Simulation summary

## rock-salt ScAs (space group Fm-3m)
revTPSS results
total magnetic moment: 0.00 μB/formula unit

## Bi₂Hg₄TaO₃F₇ (space group Pc, #7)
r2SCAN+rVV10 results
total magnetic moment: 0.00 μB/formula unit

## Y₂Co₃IrP₄ (space group P4̄m2, #115)
r2SCAN results
total magnetic moment: 0.00 μB/formula unit

## ScZr₃Co₄ (space group Im3̄m, #229)
r2SCAN results
total magnetic moment: 3.19 μB/formula unit

## VWS3Se (space group P3m1)
r2SCAN+rVV10 results
remark: another spin order may be lower
total magnetic moment: 0.93 μB/formula unit

## NaCl-type DyS
HSE06 results
remark: not the ground state
total magnetic moment: 4.22 μB/formula unit

## NaLi₂Mn₄N₃S (space group P4mm, #99)
r2SCAN results
total magnetic moment: 0.00 μB/formula unit

## CaHf₂SnS₆ (space group Pmc2₁, #26)
r2SCAN+rVV10 results
total magnetic moment: 0.00 μB/formula unit